When monoclinic NaYP4O12 (C2/c, No. 15) is calculated with HSE, the calculated VBM–CBM gap is 7.37 eV.
When Hf3Al2 (P4/mbm) is calculated with r²SCAN, the ρ_calc is 9.98 g/cc, the decomposition energy (negative if stable) is 47 meV/atom, the E_coh is 5.62 eV per atom and the Fermi-level density of states is 0.83 per eV per atom. In the lab, Hf3Al2 (P42/mnm) shows a density of 9.941 g/cm³ (X-ray).
When rhombohedral InAl4As4Sb (R3m, No. 160) is calculated with PET-MAD-S 1.6+D3(BJ) (machine-learned potential), the bulk modulus B_0 is 63 GPa.
We ran HSE on Te on In's site in amorphous InGaZnO4 (mean over sites) (remark: this method missed its lab check; a learned potential made the glass) and found that its E_vert(+2→+1) referenced to the valence band maximum is 2.15 eV, its E_C − E_t, vertical transition +2 → +1 is 0.54 eV, its E_vert(0→+1) referenced to the valence band maximum is 1.62 eV and its E_C − E_t, vertical transition 0 → +1 is 1.07 eV.
When S on Cd's site in Cd2ZnS3 (Imm2) is calculated with r2SCAN with HSE06 band edges, the number of unpaired electrons in the +2 charge state is 0.00, the number of unpaired electrons in the +1 charge state is 1, the number of unpaired electrons in the 0 charge state is 0.00 and the number of unpaired electrons in the -2 charge state is 0.00.
When As substituting for Se in Zn4SeTe3 (P-43m) (1 in 4) is calculated with HSE, the calculated widest band gap in the vicinity of the Fermi level is 1.897 eV and the calculated HOMO-LUMO energy gap ΔE_HL is 0.000 eV.
We ran B3PW91 on RbCeS2 (R-3m) (+6.75% shear strain between [11-20] and [0001]) and found that its largest atomic spin magnetic moment is 0.982 Bohr magnetons.
When tetragonal Mg4In5Ga (P4/mmm, No. 123) is calculated with r²SCAN, the DOS(E_F) is 0.37 per eV per atom.